[r²SCAN+rVV10] MnTa₂Te₆ (space group No. 12) (remark: the magnetic order is undecided): net moment = 3.13 μB/formula unit
[DFT-r2SCAN] La₂Ir₅PbB₂ (space group No. 127): magnetic moment per formula unit = 0.00 μB
[DFT-r2SCAN] HfF (space group Pm-3m) (remark: the magnetic order is undecided): net moment per formula unit = 0.13 μB
[r²SCAN+rVV10] Nd₃UO₆Cl₃ (space group No. 176) (remark: 4f moments left out): total spin moment per formula unit = 0.00 μB
[DFT-r2SCAN] CuZn₄S₄F (space group No. 198): total magnetic moment = 0.00 μB per formula unit
[DFT-PBE] MnBi₂SnO₆ (space group No. 8) (remark: another spin order may be lower): magnetic moment = 4.64 μB per formula unit
[DFT-HSE06] CdFe₄V₂O₁₂ (space group No. 160): magnetic moment = 0.00 μB per formula unit
[DFT-r2SCAN] W₅Mn₂B₁₃ (space group No. 187): total magnetic moment = 0.00 μB/formula unit
[DFT-r2SCAN] Sc5Sb2As (space group Pnma): net moment per formula unit = 0.63 μB
[r²SCAN+rVV10] AlB2-type BaGa₂ (space group No. 191): net moment per formula unit = 0.00 μB
[DFT-r2SCAN] TbFeSi (space group No. 129) (remark: 4f moments left out): magnetic moment = 0.00 μB per formula unit
[r²SCAN+rVV10] Lu₅Sb₂Te₂ (space group No. 139): net magnetic moment = 0.00 μB per formula unit
[revPBE] Co₃PdNi₃ (space group No. 146) (remark: another spin order may be lower): net moment = 7.58 μB/formula unit
[r²SCAN+U] Zn₂MnO₃ (space group No. 157): net magnetic moment = 0.00 μB/formula unit
[DFT-PBE] FeCu₃Al₂ (space group No. 62): net moment per formula unit = 0.00 μB
[DFT-r2SCAN] La₆O₈(O₂) (space group No. 14): M_tot per f.u. = 0.00 μ_B
[r²SCAN+U] ZnFeSiO4 (space group Imma): magnetic moment = 0.00 μB/formula unit
[DFT-PBEsol] Mn2Fe5Al (space group I4/mmm) (remark: doubtful): magnetic moment per formula unit = 9.56 μB
[DFT-r2SCAN] CoRuIr₄ (space group No. 36): net magnetic moment = 0.00 μB/formula unit
[DFT-PBEsol] DyH₃ (space group No. 194) (remark: another spin order may be lower): net moment per formula unit = 4.87 μB
[DFT-r2SCAN] Ag16Cd8PtSi7O32 (space group P1): magnetic moment = 0.00 μB/formula unit
[DFT-PBE] Ba₂Ni₂OS₂F₂ (space group No. 139) (remark: another spin order may be lower): total spin moment = 1.81 μB/formula unit
[LAK] CrNiAs (space group P-62m): magnetic moment = 3.14 μB/formula unit
[DFT-r2SCAN] CaInIrO₆ (space group No. 163): magnetic moment per formula unit = 2.00 μB
[r²SCAN+rVV10] RbCdBi (space group P4/nmm): magnetic moment = 0.00 μB/formula unit
[r²SCAN+SOC] BaFeTeO6 (space group P312): magnetic moment = 2.00 μB/formula unit
[DFT-r2SCAN] Mn4AuGaN2 (space group P-6m2): magnetic moment per formula unit = 0.00 μB
[DFT-r2SCAN] K2Mn4O9 (space group P42/m) (remark: another spin order may be lower): net moment = 12.0 μB/formula unit
[r²SCAN+U] LiMo₆Cl₁₃ (space group No. 2): total spin moment = 0.00 μB/formula unit
[DFT-r2SCAN] CaAl2O4 (space group R3m): magnetic moment = 0.00 μB per formula unit
[DFT-r2SCAN] WGeSi (space group P4/nmm): magnetic moment per formula unit = 0.00 μB
[r²SCAN+rVV10] Na₄CdSb₂ (space group No. 166): net moment per formula unit = 0.00 μB